According to HSE06, double perovskite NaLaMgTeO6 has a calculated band gap of 4.72 eV.